At the DFT (r2SCAN) level, VFe2Zn (P4/mmm) shows a Zn-site Vzz of -1.49 ×10²¹ V/m², a ηQ(Zn) of 0.00, a magnitude of e²qQ/h at the Zn site of 4.41 MHz and a position of the highest-frequency peak in the zinc NQR spectrum of 1.32 MHz.